Simulation summary

* Pt5Ga3/O-terminated diamond (110) metal-semiconductor junction: r2SCAN with HSE06 band edges (remark: this method failed its lab check) barrier height ΦBn 3.00 eV, barrier height ΦBp 2.30 eV
* AsBiC2Zr4 [P-6m2]: r2SCAN meta-GGA unscreened free-electron (Drude) plasma energy 3.74 eV, minimum principal-axis bare plasma energy ħω_p,min 1.71 eV, lowest plasmon energy 18.51 eV, −ε1/ε2 at 633 nm 0.14, solar-weighted absorptance of an optically thick sample 43 %, visible light transmittance of a 10 nm film 32 %